Formula & Symmetry & Theory & Result & expt. \\
\hline
zinc tungstate & C2/c & r2SCAN+rVV10 & in-plane electron effective mass 2.7 mₑ; electron density-of-states effective mass 3.8 mₑ; effective density of states for electrons at T = 300 K 1.9e+20 cm^-3; energy separation between the two lowest conduction bands 0.34 eV; hole effective mass m$_{p}$* 1.5 mₑ; in-plane hole effective mass 1.1 mₑ & - \\
sodium tin bromide & Cmc2$_{1}$ & r2SCAN+rVV10 & in-plane electron effective mass 0.48 mₑ; electron density-of-states effective mass 1.6 mₑ; effective density of states for electrons at T = 300 K 5e+19 cm^-3; energy separation between the two lowest conduction bands 0.00 eV; hole effective mass m$_{p}$* 1.7 mₑ; in-plane hole effective mass 1.2 mₑ & - \\
vanadyl hydroxide & C2/c & r2SCAN+U+rVV10 & in-plane electron effective mass 0.99 mₑ; electron density-of-states effective mass 1.1 mₑ; effective density of states for electrons at T = 300 K 2.7e+19 cm^-3; CB1–CB2 separation within the CBM spin channel 0.33 eV; absolute energy difference between the majority- and minority-spin conduction band edges 0.81 eV; hole effective mass m$_{p}$* 8.6 mₑ & - \\
Bi2Te3 & Pnma & r2SCAN+rVV10 & in-plane electron effective mass 0.29 mₑ; electron density-of-states effective mass 0.74 mₑ; effective density of states for electrons at T = 300 K 1.6e+19 cm^-3; energy separation between the two lowest conduction bands 0.00 eV; hole effective mass m$_{p}$* 0.78 mₑ; in-plane hole effective mass 0.71 mₑ & Bi2Te3 (R-3m): hole mass 0.21 m_e (300 K) \\